With r²SCAN, we obtain for SrEuAu2P2 (space group P-3m1, #164) an energy above the convex hull of 2 meV/atom, a cohesive energy E_c of 3.99 eV/atom, a density of states at the Fermi energy of 0.13 per eV per atom, a band value of the electronic specific heat coefficient of 1.92 mJ/(mol K²), a volumetric mass density of 8.52 g cm⁻³ and a heat of formation with spin-orbit effects included of -1.071 eV/atom.

Calculations on a (110)-oriented Ti8N3O2 surface (space group C2/m, #12) (5.0 Å thick layer) with PBEsol+DMFT yield an electronic specific-heat coefficient γ of 38.70 mJ/(mol K²).

Calculations on SmZn12 (space group I4/mmm, #139) with r²SCAN yield a vibrational entropy S_vib at T = 50 K of 61 J/(mol K), a vibrational entropy S_vib at T = 100 K of 188 J/(mol K), a vibrational entropy S_vib at T = 200 K of 377 J/(mol K), a vibrational entropy S_vib at T = 298 K of 499 J/(mol K), a vibrational entropy S_vib at T = 600 K of 722 J/(mol K) and a vibrational entropy S_vib at T = 1000 K of 887 J/(mol K).

Calculations on Sr2Cu2Al (space group R-3m, #166) with r2SCAN+rVV10 yield an energy above the convex hull of 25 meV/atom, a cohesive energy E_c of 3.34 eV/atom, a density of states at the Fermi energy of 0.65 per eV per atom, a band value of the electronic specific heat coefficient of 7.60 mJ/(mol K²) and a volumetric mass density of 3.81 g cm⁻³.

With r2SCAN+rVV10, we obtain for MnI2Br5 (space group I4, #79) an energy above the convex hull of 96 meV/atom, a cohesive energy E_c of 2.13 eV/atom, a density of states at the Fermi energy of 0.26 per eV per atom, a band value of the electronic specific heat coefficient of 4.88 mJ/(mol K²), a volumetric mass density of 4.42 g cm⁻³ and a heat of formation with spin-orbit effects included of -0.413 eV/atom.

With PBEsol+DMFT, we obtain for MoCrN (space group P4/nmm, #129) an electronic specific-heat coefficient γ of 4.977 mJ/(mol K²).

Calculations on ScV3O9 (space group C2/c, #15) with r2SCAN+U, harmonic yield a high-to-low edge ratio of the lowest vibrational band gap in r2SCAN with a Hubbard U correction (1 if no gap exists) of 1.12, an E_ZPE (r²SCAN+U) of 75.3 meV/atom and a lattice vibrational entropy at 298 K from r²SCAN+U harmonic phonons of 272 J/(mol K).

Calculations on Ru2Sb3 (space group R-3c) with PBEsol+DMFT yield an electronic specific-heat coefficient γ of 8.655 mJ/(mol K²).

With PBEsol+DMFT, we obtain for Hf2ZrFe4Ge4 (space group Immm) an electronic specific-heat coefficient γ of 51.70 mJ/(mol K²).

With r²SCAN, we obtain for Ce2UN3 (space group Immm, #71) an energy above the convex hull of 10 meV/atom, a cohesive energy E_c of 6.28 eV/atom, a density of states at the Fermi energy of 0.63 per eV per atom, a band value of the electronic specific heat coefficient of 8.88 mJ/(mol K²), a volumetric mass density of 9.87 g cm⁻³ and a heat of formation with spin-orbit effects included of -1.672 eV/atom.

With PBEsol+DMFT, we obtain for TiTa2Ru (space group F-43m, #216) (pressurized to 9 GPa) an electronic specific-heat coefficient γ of 10.000 mJ/(mol K²).

With PET-MAD, harmonic, on a structure that the potential relaxed and DFT didn't, we obtain for BaZnTi2N4 (space group Pc, #7) a MLIP ratio of the top to the bottom of the first phonon gap (1 if gapless) of 1.02, an E_ZP (ML potential) of 65.8 meV/atom and a MLIP vibrational entropy S_vib at 298 K of 166.4 J/(mol K).

With r²SCAN, we obtain for Th4Si3S (space group I4/mmm, #139) an energy above the convex hull of 0.0 meV/atom, a cohesive energy E_c of 6.19 eV/atom, a density of states at the Fermi energy of 0.41 per eV per atom, a band value of the electronic specific heat coefficient of 7.68 mJ/(mol K²), a volumetric mass density of 8.10 g cm⁻³ and a heat of formation with spin-orbit effects included of -1.108 eV/atom.

Calculations on CsSi2O4(OH) (space group C2/m, #12) with r2SCAN, harmonic yield an upper-to-lower edge frequency ratio of the lowest phonon band gap (r2SCAN, 1 if no gap) of 1.19, a zero-point energy (r2SCAN) of 106.6 meV/atom and a r2SCAN vibrational entropy at 298 K of 177.3 J/(mol K).

Calculations on Y2FeC2 (space group C2/m, #12) ((001)-plane biaxial strain: -1.5%) with PBEsol+DMFT yield an electronic specific-heat coefficient γ of 17.970 mJ/(mol K²).

With r²SCAN, we obtain for FeCuSb (space group P4/nmm, #129) a vibrational entropy S_vib at T = 50 K of 10.8 J/(mol K), a vibrational entropy S_vib at T = 100 K of 37.8 J/(mol K), a vibrational entropy S_vib at T = 200 K of 80.1 J/(mol K), a vibrational entropy S_vib at T = 298 K of 108.0 J/(mol K), a vibrational entropy S_vib at T = 600 K of 159.0 J/(mol K) and a vibrational entropy S_vib at T = 1000 K of 196.8 J/(mol K).

With r²SCAN, we obtain for the Ni2Ga-based alloy with site fractions of 6/16 Cu on the Ni sublattice and 1/8 Al on the Ga sublattice a relative formation volume of -13.4 %, a formation enthalpy ΔH_f of -0.285 eV/atom and an energy relative to competing phases of 0.027 eV/atom.

Calculations on Sr6GaAl2 (space group Immm, #71) with r²SCAN yield an energy above the convex hull of 86 meV/atom, a cohesive energy E_c of 2.45 eV/atom, a density of states at the Fermi energy of 0.73 per eV per atom, a band value of the electronic specific heat coefficient of 15.57 mJ/(mol K²) and a volumetric mass density of 3.12 g cm⁻³.

With PBEsol+DMFT, we obtain for a (100)-oriented PdNi4 surface (space group C2/m, #12) (7.2 Å thick layer) an electronic specific-heat coefficient γ of 163.00 mJ/(mol K²).

With r²SCAN, we obtain for Ti3AgZn4 (space group Pmmm, #47) an energy above the convex hull of 102 meV/atom, a cohesive energy E_c of 2.99 eV/atom, a density of states at the Fermi energy of 0.57 per eV per atom, a band value of the electronic specific heat coefficient of 10.80 mJ/(mol K²) and a volumetric mass density of 6.88 g cm⁻³.

Calculations on Ba3TiSn2O9 (space group P-3m1) with r²SCAN yield a vibrational entropy S_vib at T = 50 K of 21 J/(mol K), a vibrational entropy S_vib at T = 100 K of 88 J/(mol K), a vibrational entropy S_vib at T = 200 K of 228 J/(mol K), a vibrational entropy S_vib at T = 298 K of 340 J/(mol K), a vibrational entropy S_vib at T = 600 K of 574 J/(mol K) and a vibrational entropy S_vib at T = 1000 K of 759 J/(mol K).

With r²SCAN, we obtain for WPd14Cu (space group P4/mmm) an energy above the convex hull of 17 meV/atom, a cohesive energy E_c of 4.39 eV/atom, a density of states at the Fermi energy of 0.84 per eV per atom, a band value of the electronic specific heat coefficient of 31.5 mJ/(mol K²), a volumetric mass density of 12.24 g cm⁻³ and a heat of formation with spin-orbit effects included of -0.057 eV/atom.

Calculations on K6Na2MnW6O24·12H2O (space group R-3m, #166) with r2SCAN+U yield a heat capacity C_v at 50 K of 240 J/(mol K), a heat capacity C_v at 100 K of 562 J/(mol K), a heat capacity C_v at 200 K of 945 J/(mol K), a heat capacity C_v at 298 K of 1178 J/(mol K), a heat capacity C_v at 600 K of 1470 J/(mol K) and a heat capacity C_v at 1000 K of 1612 J/(mol K).

Calculations on Ti6N6TeS2 (space group P-31m, #162) (in the Zr6N6TeS2 lattice) with PBEsol+DMFT yield an electronic specific-heat coefficient γ of 5.70 mJ/(mol K²).